First-principles data

Crystal, Symmetry, Case, Functional, Result
sanmartinite (zinc tungstate), -, +1% [001] uniaxial strain, r2SCAN, strain energy per atom 0.651 meV/atom; applied uniaxial stress (σ > 0 for tension) 2.095 GPa
Cu₂AuAl, P4/mmm, -, r2SCAN, second-order elastic constant C44 84.82 GPa